First-principles data

| Compound | Functional | Magnetic moment per formula unit [μB] |
|---|---|---|
| WC-type NbN | GGA-PBEsol | 0.00 |